1. intermetallic MoPt6Zn (P4/mmm, tetragonal): r²SCAN energy above hull 0.0 meV/atom, cohesive energy 5.51 eV/atom, states at Fermi level 0.52 per eV per atom, unenhanced Sommerfeld coefficient 9.84 mJ/(mol K²), density 18.42 g/cm³, formation energy with spin-orbit coupling -0.343 eV/atom
2. MgRh2Al2 (P4/mbm): r²SCAN energy above hull 69 meV/atom, cohesive energy 4.82 eV/atom, states at Fermi level 0.29 per eV per atom, unenhanced Sommerfeld coefficient 3.40 mJ/(mol K²), density 6.40 g/cm³
3. intermetallic CrFe2Ru (P4/mmm, tetragonal): r²SCAN energy above hull 99 meV/atom, cohesive energy 4.68 eV/atom, states at Fermi level 0.96 per eV per atom, unenhanced Sommerfeld coefficient 9.08 mJ/(mol K²), density 8.59 g/cm³
4. intermetallic CaIrIn2Al2 (Pmma, orthorhombic): r²SCAN energy above hull 115 meV/atom, cohesive energy 4.15 eV/atom, states at Fermi level 0.20 per eV per atom, unenhanced Sommerfeld coefficient 2.82 mJ/(mol K²), density 6.92 g/cm³, formation energy with spin-orbit coupling -0.616 eV/atom
5. intermetallic LaZrZn4 (P6/mmm, hexagonal): r²SCAN energy above hull 6 meV/atom, cohesive energy 2.97 eV/atom, states at Fermi level 0.57 per eV per atom, unenhanced Sommerfeld coefficient 7.98 mJ/(mol K²), density 6.75 g/cm³
6. inverse spinel nickel aluminum oxide (NiAl2O4) (P4122, tetragonal): r²SCAN+U isochoric heat capacity (50 K) 4.9 J/(mol K), isochoric heat capacity (100 K) 27.3 J/(mol K), isochoric heat capacity (200 K) 81.9 J/(mol K), isochoric heat capacity (298 K) 117.6 J/(mol K), isochoric heat capacity (600 K) 156.1 J/(mol K), isochoric heat capacity (1000 K) 167.3 J/(mol K) [observed: NiAl2O4 (Fd-3m): heat capacity 131.57 J/(mol K) (298 K)]
7. Ag2CuSbS4 (I-42m): r²SCAN isochoric heat capacity (50 K) 75.2 J/(mol K), isochoric heat capacity (100 K) 126.4 J/(mol K), isochoric heat capacity (200 K) 172.0 J/(mol K), isochoric heat capacity (298 K) 185.6 J/(mol K), isochoric heat capacity (600 K) 196.0 J/(mol K), isochoric heat capacity (1000 K) 198.4 J/(mol K)
8. Mg2TeS (I-42d, tetragonal): r²SCAN+rVV10 isochoric heat capacity (50 K) 26.4 J/(mol K), isochoric heat capacity (100 K) 53.6 J/(mol K), isochoric heat capacity (200 K) 81.6 J/(mol K), isochoric heat capacity (298 K) 90.8 J/(mol K), isochoric heat capacity (600 K) 97.2 J/(mol K), isochoric heat capacity (1000 K) 98.8 J/(mol K)